DFT results

formula, symmetry, method, result
TlTaS3, #186, DFT (r2SCAN), conventional cell volume 253.4 Å³; number of atoms in the cell 10; volume per atom 25.34 Å³
Na7Co2O6, #15, DFT (r2SCAN), unit cell volume 841.2 Å³; number of atoms in the cell 60; volume per atom 14.02 Å³
Pb3CdSe4, #166, GFN1-xTB (tight binding), cell volume V (hexagonal axes) 616.9 Å³; number of atoms in the cell 24
ZrSn3S8, #10, r²SCAN+D3(BJ), unit cell volume (Z = 1) 276.2 Å³; volume per atom 23.02 Å³
Na2ScRhSi4O12, #13, DFT (r2SCAN), cell volume V (40 atoms) 441.2 Å³; volume per atom 11.03 Å³
ordered Mg0.5Zn0.5In, #123, DFT (r2SCAN), cell volume 84.76 Å³; number of atoms in the cell 4
CeSmRh4In2, R-3m, DFT (PBE), volume of the unit cell (hexagonal axes) 458.9 Å³; number of formula units Z 3
K2NiF4-type rubidium tetrafluorozincate, -, DFT (r2SCAN), volume of the unit cell (Z = 2) 233.6 Å³; volume per atom 16.69 Å³
BeHg3S4, #215, PET-OMat-S (machine-learned potential), cell volume V 185.1 Å³; number of atoms in the cell 8; volume per atom 23.14 Å³
Ga4PAs2Sb, #25, GFN1-xTB (tight binding), unit cell volume (8 atoms) 198.0 Å³
ScGa5N6, #115, PET-OMat-S (machine-learned potential), unit-cell volume (Z = 1) 146.8 Å³; volume per atom 12.23 Å³
BSeS, #2, PET-MAD-S 1.6+D3(BJ) (machine-learned potential), unit-cell volume (6 atoms) 141.4 Å³; volume per atom 23.56 Å³